Simulation summary

According to DFT-PBE, fluorite cadmium difluoride (Fm-3m, cubic) has a unit cell volume (12 atoms) of 165.6 Å³.
According to DFT (r2SCAN), Mn2HfN3 (C2/m) has a unit-cell volume of 129.6 Å³ and a number of formula units Z of 2.